First-principles data

## rhombohedral Ba3La3MgTe8 [R-3m]
r²SCAN+rVV10 results
energy above the hull (EAH): 82 meV atom⁻¹
atomization energy per atom: 4.53 eV atom⁻¹
Fermi-level density of states: 0.27 per eV per atom
bare Sommerfeld coefficient: 9.8 mJ/(mol K²)
D_calc: 5.26 g/cm^3
ΔEf with SOC: -1.775 eV atom⁻¹

## tetragonal ordered W0.75Mo0.25 [P4/mmm]
PET-OMAD-S (machine-learned potential) results
S at 298.15 K: 32.56 J/(mol K)

## Cr2SnTeO8 [Cmmm]
r²SCAN+U results
vib. entropy (50 K): 6 J/(mol K)
vib. entropy (100 K): 32 J/(mol K)
vib. entropy (200 K): 109 J/(mol K)
vib. entropy (298 K): 184 J/(mol K)
vib. entropy (600 K): 356 J/(mol K)
vib. entropy (1000 K): 499 J/(mol K)

## trigonal Ga2BP3 [P3m1]
PBEsol results
lowest optical-branch frequency at the BZ center (negative for an imaginary mode): 74.83 cm-1
direction-averaged CLTE at 300 K: 4.883 ppm/°C
linear thermal expansivity normal to the c-axis at 300 K: 5.716 ppm/°C
linear expansion coefficient α∥c at 300 K: 3.217 ppm/°C
macroscopic Grüneisen parameter at 300 K: 0.743
CP(T = 300 K): 122.10 J/(mol K)

## monoclinic Zr4Co3 [C2/m]
r2SCAN results
energy above the hull (EAH): 173 meV atom⁻¹
atomization energy per atom: 5.38 eV atom⁻¹
Fermi-level density of states: 0.70 per eV per atom
bare Sommerfeld coefficient: 11.62 mJ/(mol K²)
D_calc: 7.11 g/cm^3

## rhombohedral MgGeN2 [R-3m]
PBEsol results
direction-averaged CLTE at 300 K: 9.027 ppm/°C
macroscopic Grüneisen parameter at 300 K: 1.663
CP(T = 300 K): 74.32 J/(mol K)
S at 298.15 K: 59.12 J/(mol K)

## a-Si25.2Zr6.4Al3.4Ca2.6O44.9N17.4
r²SCAN+rVV10 results
remark: a learned potential made the glass
phonon entropy at 300 K: 1.70 k_B per atom
zero-point vibrational energy: 96.6 meV atom⁻¹

## calcite-type AlBO3
a learned potential, quasi-harmonic to first order, at constant pressure, on a structure that the potential relaxed and DFT didn't results
MLIP-predicted specific heat at constant pressure at 300 K: 69.0 J/(mol K)